Computed values

Calculations on the point defect Vac_As in RbGe3As3 (Pnma) (Wyckoff site 4c, atomic coordinates 0.12, 0.25, 0.42) with r2SCAN+rVV10 with HSE06 band edges (remark: further charges may be stable) yield a number of unpaired electrons in the +1 charge state of 0.00 and a number of unpaired electrons in the 0 charge state of 1.

Calculations on the point defect Sc_Mg in MgO with r2SCAN with HSE06 band edges (remark: further charges may be stable) yield a number of unpaired electrons in the +1 charge state of 0.00 and a number of unpaired electrons in the 0 charge state of 1.